G₀W₀@r2SCAN predicts that MgPdF6 (R-3, rhombohedral) has a computed difference between the direct and fundamental G0W0 band gaps without excitonic effects of 0.00 eV.

G₀W₀@r2SCAN predicts that BiAsO4 (I41/amd, tetragonal) has a computed difference between the direct and fundamental G0W0 band gaps without excitonic effects of 0.06 eV.

G₀W₀@r2SCAN gives Sr2Si(CN2)4 (I-4, tetragonal) a computed difference between the direct and fundamental G0W0 band gaps without excitonic effects of 0.00 eV.

G₀W₀@r2SCAN predicts that Cs2CaSnBr6 (Fm-3m) has a computed difference between the direct and fundamental G0W0 band gaps without excitonic effects of 0.00 eV.

G₀W₀@r2SCAN gives ilmenite-type MgGeO3 a computed difference between the direct and fundamental G0W0 band gaps without excitonic effects of 0.13 eV.

G₀W₀@r2SCAN predicts that AlPO4 (P-43n) has a computed difference between the direct and fundamental G0W0 band gaps without excitonic effects of 0.00 eV.